Simulation summary

With PBEsol+SOC, we obtain for Co4Zn (I4/m) (spins parallel) a total magnetic moment per atom of 1.18 μB per atom.